r2SCAN meta-GGA run on ZrGa2 [Cmmm] finished: volume of the unit cell = 212.5 Å³, number of atoms in the cell = 12
MACE-MPA-0 (machine-learned potential) run on Fe2Ni2N [P4/mmm] finished: volume of the unit cell = 52.35 Å³, number of atoms in the cell = 5, volume per atom = 10.47 Å³
DFT (PBEsol) run on YAl2GaN4 [P2/m] finished: volume of the unit cell (Z = 1) = 81.14 Å³, volume per atom = 10.14 Å³
r2SCAN meta-GGA run on KVBr6 [C2/c] finished: volume of the unit cell = 957.4 Å³, number of atoms in the cell = 32
HSE06 hybrid DFT run on Hf2CoN [Cmcm] finished: volume of the unit cell = 219.9 Å³, number of atoms in the cell = 16
r²SCAN+rVV10 run on CaCO3·H2O [Cmcm] finished: volume of the unit cell = 329.3 Å³, number of formula units Z = 4
PET-OMat-S+D3(BJ) (machine-learned potential) run on MgZn2O3 [P3m1] finished: volume of the unit cell (Z = 1) = 72.33 Å³
r2SCAN meta-GGA run on CuNb4Te2Se6 [P63mc] finished: volume of the unit cell = 622.4 Å³, number of formula units Z = 2, volume per atom = 23.94 Å³
OFR2 run on Ga2CS [I-42d] finished: volume of the unit cell = 250.2 Å³, number of atoms in the cell = 16
r2SCAN meta-GGA run on Sr3MgRh3 [Cmcm] finished: volume of the unit cell (Z = 4) = 690.5 Å³
DFT (PBEsol) run on Mn5Si2Al [I4/mmm] finished: volume of the unit cell (Z = 2) = 176.9 Å³
DFT (PBEsol) run on AlCoO3 [Pm-3m] finished: volume of the unit cell = 47.04 Å³, number of formula units Z = 1, volume per atom = 9.409 Å³
r2SCAN meta-GGA run on GaAl4N2P3 [I-4m2] finished: volume of the unit cell = 315.1 Å³, number of atoms in the cell = 20
PET-MAD-S 1.6 (machine-learned potential) run on Y3LuSi4 [Cm] finished: volume of the unit cell (Z = 2) = 340.0 Å³, volume per atom = 21.25 Å³
DFT (PBEsol) run on A15 V3Si [Pm-3n] finished: volume of the unit cell (8 atoms) = 100.5 Å³
r²SCAN+rVV10 run on Rb5Pb3Br12 [P-62m] finished: volume of the unit cell (Z = 1) = 737.4 Å³, volume per atom = 36.87 Å³
SevenNet-0 (machine-learned potential) run on Ta2NbCo9 [P4/mmm] finished: volume of the unit cell (Z = 1) = 145.1 Å³
r2SCAN meta-GGA run on Ag2VO3F [P21/c] finished: volume of the unit cell = 728.0 Å³, number of formula units Z = 8, volume per atom = 13.00 Å³
BEEF-vdW run on MgPb3S3Se [R3m] finished: volume of the unit cell (hexagonal axes, Z = 3) = 622.8 Å³, volume per atom = 25.95 Å³
mBEEF run on Pd3Sn7 [Im-3m] finished: volume of the unit cell = 887.4 Å³, number of formula units Z = 4
vdW-DF-cx run on SrZrO3 [Pnma] finished: volume of the unit cell (Z = 4) = 275.4 Å³
r²SCAN+U run on K2BiCu3F12 [C2/m] finished: volume of the unit cell (Z = 2) = 516.2 Å³, volume per atom = 14.34 Å³
DFT (PBEsol) run on Ba2Ag5BiS6 [C2/m] finished: volume of the unit cell (Z = 2) = 631.2 Å³, volume per atom = 22.54 Å³
r2SCAN meta-GGA run on LiBaSb [P63/mmc] finished: volume of the unit cell = 193.0 Å³, number of atoms in the cell = 6